Simulation summary

Ba4In2Te2Se5 (space group No. 127) was studied in r2SCAN's bands fitted to HSE06's (with spin-orbit coupling), where its Eg of the adopted band structure in HSE06 with spin-orbit interaction equals 2.53 eV.
Within r2SCAN's bands fitted to HSE06's (with spin-orbit coupling), Ag2ZnGeTe4 (space group No. 82) is found to have an Eg of the adopted band structure in HSE06 with spin-orbit interaction of 0.68 eV.
Within r2SCAN's bands fitted to HSE06's (with spin-orbit coupling), Cu2CdSiTeSe3 (space group No. 8) is found to have an Eg of the adopted band structure in HSE06 with spin-orbit interaction of 1.28 eV.
Within r2SCAN's bands fitted to HSE06's (with spin-orbit coupling), Cu2MgSiSe2S2 (space group No. 31) (temperature: 600, bands: hse06, carriers: electrons, doping: 19) is found to have an Eg of the adopted band structure in HSE06 with spin-orbit interaction of 2.42 eV.
MgCdSi2P4 (space group No. 82) was studied in r2SCAN's bands fitted to HSE06's (with spin-orbit coupling), where its Eg of the adopted band structure in HSE06 with spin-orbit interaction equals 2.11 eV.
Within r2SCAN's bands fitted to HSE06's (with spin-orbit coupling), silver cadmium gallium telluride (AgCdGaTe3) (space group No. 9) (temperature: 600, bands: hse06, carriers: electrons, doping: 19) is found to have an Eg of the adopted band structure in HSE06 with spin-orbit interaction of 0.92 eV.
Within r2SCAN's bands fitted to HSE06's (with spin-orbit coupling), Cu2SiTe3 (space group No. 9) (temperature: 600, bands: hse06, carriers: holes, doping: 19) is found to have an Eg of the adopted band structure in HSE06 with spin-orbit interaction of 0.68 eV.
Within r2SCAN's bands fitted to HSE06's (with spin-orbit coupling), GeSbTe (space group No. 52) (temperature: 600, bands: hse06, carriers: electrons, doping: 19) is found to have an Eg of the adopted band structure in HSE06 with spin-orbit interaction of 0.61 eV.
LiCuAsP3 (space group No. 2) (temperature: 600, bands: hse06, carriers: holes, doping: 19) was studied in r2SCAN's bands fitted to HSE06's (with spin-orbit coupling), where its Eg of the adopted band structure in HSE06 with spin-orbit interaction equals 0.93 eV.
Within r2SCAN's bands fitted to HSE06's (with spin-orbit coupling), Hg2Zn2TeSe3 (space group No. 5) is found to have an Eg of the adopted band structure in HSE06 with spin-orbit interaction of 0.81 eV.